Simulation summary

| Compound | Symmetry | Method | Result | experiment |
|---|---|---|---|---|
| BaAuF | Cmcm | r2SCAN+rVV10 | E above hull 87 meV/atom; cohesion energy 4.72 eV atom⁻¹; electronic density of states at the Fermi level N(EF) 0.06 per eV per atom; unrenormalized Sommerfeld coefficient γ0 0.45 mJ/(mol K²); ρ 8.19 g/cm³; energy of formation including the spin-orbit interaction -2.391 eV atom⁻¹ | - |
| RhPt₃Sb₈ | R-3 | r2SCAN | E above hull 23 meV/atom; cohesion energy 4.07 eV atom⁻¹; electronic density of states at the Fermi level N(EF) 0.27 per eV per atom; unrenormalized Sommerfeld coefficient γ0 7.6 mJ/(mol K²); ρ 10.12 g/cm³; energy of formation including the spin-orbit interaction -0.489 eV atom⁻¹ | - |
| V₂Mn₃ | I4/mmm | r2SCAN | E above hull 0.0 meV/atom; cohesion energy 4.00 eV atom⁻¹; electronic density of states at the Fermi level N(EF) 0.37 per eV per atom; unrenormalized Sommerfeld coefficient γ0 4.40 mJ/(mol K²); ρ 6.45 g/cm³ | - |
| Ni3Sn4 | R-3m | r2SCAN | E above hull 12 meV/atom; cohesion energy 4.02 eV atom⁻¹; electronic density of states at the Fermi level N(EF) 0.35 per eV per atom; unrenormalized Sommerfeld coefficient γ0 5.81 mJ/(mol K²); ρ 8.48 g/cm³; energy of formation including the spin-orbit interaction -0.164 eV atom⁻¹ | Ni3Sn4 (C2/m): density = 8.65 g/cm³ (298 K); Ni3Sn4 (phase not stated): formation enthalpy = -168 kJ/mol, or -0.249 eV/atom (298 K, nominal composition Ni0.42Sn0.58, tin solution calorimetry) |
| La₂Mg₃Zn₃Ge₃ | P-62m | r2SCAN | E above hull 0.0 meV/atom; cohesion energy 3.26 eV atom⁻¹; electronic density of states at the Fermi level N(EF) 0.08 per eV per atom; unrenormalized Sommerfeld coefficient γ0 2.1 mJ/(mol K²); ρ 5.57 g/cm³ | - |
| MgNb₃Ru₄ | I4/mmm | r2SCAN | E above hull 0.0 meV/atom; cohesion energy 6.14 eV atom⁻¹; electronic density of states at the Fermi level N(EF) 0.41 per eV per atom; unrenormalized Sommerfeld coefficient γ0 7.84 mJ/(mol K²); ρ 9.53 g/cm³ | - |
| MgZr₆Bi | Amm2 | r2SCAN | E above hull 94 meV/atom; cohesion energy 4.84 eV atom⁻¹; electronic density of states at the Fermi level N(EF) 0.92 per eV per atom; unrenormalized Sommerfeld coefficient γ0 17.36 mJ/(mol K²); ρ 7.01 g/cm³; energy of formation including the spin-orbit interaction -0.058 eV atom⁻¹ | - |
| SrPtZn | P63/mmc | r2SCAN | E above hull 0.0 meV/atom; cohesion energy 3.76 eV atom⁻¹; electronic density of states at the Fermi level N(EF) 0.36 per eV per atom; unrenormalized Sommerfeld coefficient γ0 2.55 mJ/(mol K²); ρ 8.20 g/cm³; energy of formation including the spin-orbit interaction -0.744 eV atom⁻¹ | - |
| DyZnAl | P6₃/mmc | r2SCAN | E above hull 13 meV/atom; electronic density of states at the Fermi level N(EF) 0.61 per eV per atom; unrenormalized Sommerfeld coefficient γ0 4.32 mJ/(mol K²); ρ 6.90 g/cm³ | - |
| NbRh₅ | Cmmm | r2SCAN | E above hull 12 meV/atom; cohesion energy 5.98 eV atom⁻¹; electronic density of states at the Fermi level N(EF) 0.73 per eV per atom; unrenormalized Sommerfeld coefficient γ0 10.38 mJ/(mol K²); ρ 11.79 g/cm³ | - |
| ScTa₂Mn₉ | R-3m | r2SCAN | E above hull 75 meV/atom; cohesion energy 4.09 eV atom⁻¹; electronic density of states at the Fermi level N(EF) 0.64 per eV per atom; unrenormalized Sommerfeld coefficient γ0 18.1 mJ/(mol K²); ρ 8.44 g/cm³; energy of formation including the spin-orbit interaction -0.011 eV atom⁻¹ | - |
| ScRhPdAl | F-43m | r2SCAN | E above hull 46 meV/atom; cohesion energy 5.31 eV atom⁻¹; electronic density of states at the Fermi level N(EF) 0.58 per eV per atom; unrenormalized Sommerfeld coefficient γ0 5.48 mJ/(mol K²); ρ 7.60 g/cm³ | - |
| NbAl | P4/mmm | r2SCAN | E above hull 54 meV/atom; cohesion energy 5.36 eV atom⁻¹; electronic density of states at the Fermi level N(EF) 0.51 per eV per atom; unrenormalized Sommerfeld coefficient γ0 2.40 mJ/(mol K²); ρ 5.96 g/cm³ | - |
| Ba₈Ag₂Zn | C2/m | r2SCAN | E above hull 47 meV/atom; cohesion energy 2.23 eV atom⁻¹; electronic density of states at the Fermi level N(EF) 0.84 per eV per atom; unrenormalized Sommerfeld coefficient γ0 21.7 mJ/(mol K²); ρ 4.56 g/cm³ | - |
| PbCr4Se8 | R-3m | r2SCAN+rVV10 | E above hull 54 meV/atom; cohesion energy 3.75 eV atom⁻¹; electronic density of states at the Fermi level N(EF) 0.35 per eV per atom; unrenormalized Sommerfeld coefficient γ0 10.7 mJ/(mol K²); ρ 5.54 g/cm³; energy of formation including the spin-orbit interaction -0.674 eV atom⁻¹ | - |
| CaNi₄Au₈ | I4/mmm | r2SCAN | E above hull 52 meV/atom; cohesion energy 3.86 eV atom⁻¹; electronic density of states at the Fermi level N(EF) 0.58 per eV per atom; unrenormalized Sommerfeld coefficient γ0 17.8 mJ/(mol K²); ρ 14.54 g/cm³ | - |